Simulation summary

SbAsTe2I2 (P3m1) by r²SCAN+rVV10 => net magnetization 0.00 μ_B/atom
InTe (R3m), atomically thin sheet, 2 ML by PET-MAD-S 1.6+D3(BJ) (machine-learned potential) => cleavage energy 0.31 J/m²
Ta2V3Ge (P6_3/mmc) by DFT-r2SCAN => net magnetization 0.00 μ_B/atom
Ho2LuScS6 (R3) by r²SCAN+rVV10 (remark: 4f levels left out) => calculated bandgap 2.53 eV